When MnCaP2O7 in P-1, #2 is calculated with r2SCAN+U, the electric field gradient V_zz at Ca is 2.89 ×10²¹ V/m², the EFG asymmetry (Ca) is 0.47, the magnitude of the Ca quadrupole coupling constant is 2.85 MHz, the highest Ca NQR frequency is 0.597 MHz, the electric field gradient V_zz at Mn is -1.80 ×10²¹ V/m² and the EFG asymmetry (Mn) is 0.26.
When Al7Ag5Ba in Imm2, #44 is calculated with r²SCAN, the elastic shear modulus is 47.9 GPa, the tensile modulus is 120 GPa, the Poisson ratio is 0.25, the density ρ is 5.92 g cm⁻³, the hydrostatic bulk modulus is 78.4 GPa and the elastic anisotropy index Aᵁ is 0.22.
We ran r²SCAN on eta-UO3(100) and found that its specific surface energy is 0.65 J m-2.
We ran r2SCAN+rVV10 on CoTeSe2 in P2_1/m, #11 and found that its stiffness matrix element C46 is -5.9 GPa.
We ran r²SCAN on MnZn2N3 in Cmc2_1, #36 and found that its site-averaged Mn spin moment (incl. induced contributions) is 2 Bohr magnetons.
We ran r2SCAN+rVV10 on Rb2CaH4(001) on PbClF(001) and found that its ideal work of separation is 0.18 J m-2, its shortest distance across the interface is 3.30 Å and its interfacial dipole shift is -0.33 eV.
We ran r²SCAN on Pt4PdY in F-43m, #216 and found that its electric field gradient V_zz at Y is 0.00 ×10²¹ V/m² and its electric field gradient V_zz at Pd is 0.00 ×10²¹ V/m².
When Zn2Sn3O8 in C2/m is calculated with SOGGA, the average high-frequency dielectric constant is 4.335 and the polarization-averaged long-wavelength refractive index is 2.082.